{"formula": "Fe5NiRh2", "sg": "I4/mmm", "xc": "r2SCAN meta-GGA", "volume-normalized absorption cross section of a small nanosphere in water (400–700 nm) [μm²/μm³]": 12, "volume-normalized absorption cross section of a small nanosphere in water (700–1350 nm) [μm²/μm³]": 4.7}
{"formula": "AsSc4Se2Si", "sg": "P2/m, No. 10", "xc": "r2SCAN meta-GGA", "volume-normalized absorption cross section of a small nanosphere in water (400–700 nm) [μm²/μm³]": 16, "volume-normalized absorption cross section of a small nanosphere in water (700–1350 nm) [μm²/μm³]": 6.4}
{"formula": "CaPd4AlSn2", "sg": "R-3m", "xc": "r2SCAN meta-GGA", "volume-normalized absorption cross section of a small nanosphere in water (400–700 nm) [μm²/μm³]": 30, "volume-normalized absorption cross section of a small nanosphere in water (700–1350 nm) [μm²/μm³]": 5.2}
{"formula": "Au2BiHo5", "sg": "I4/mcm, No. 140", "xc": "r2SCAN meta-GGA", "volume-normalized absorption cross section of a small nanosphere in water (400–700 nm) [μm²/μm³]": 22, "volume-normalized absorption cross section of a small nanosphere in water (700–1350 nm) [μm²/μm³]": 6.3}